{"compound": "PtZrS₄", "space_group": "P2/m", "method": "PET-OMAD-S+D3(BJ) (machine-learned potential)", "unit-cell volume [Å³]": 110.1, "number of formula units Z": 1}
{"compound": "ZnAgHf", "space_group": "P4/nmm", "method": "DFT-r2SCAN", "unit-cell volume (6 atoms) [Å³]": 106.5, "volume per atom [Å³]": 17.76}